Simulation summary

Calculations on a disordered solid solution of (BiₓGa₁₋ₓ)₂Te₃ (x = 0.6335) in R-3m with r2SCAN+rVV10 (remark: The cell didn't keep the structure that is given, since its atoms moved up to 1.1 Å from their sites, so its values are those of a distorted form) yield a mean lengths of the given structures bonds (Bi–Te) of 3.17 Å and a mean lengths of the given structures bonds (Ga–Te) of 3.13 Å. With DFT (r2SCAN), we obtain for a random alloy of V5SSe3 in I4/m (remark: The cell didn't keep the structure that is given, since the atoms of one kind of site moved 0.16 Å together, so its values are those of a distorted form) a mean lengths of the given structures bonds (V–S) of 2.52 Å and a mean lengths of the given structures bonds (V–Se) of 2.62 Å.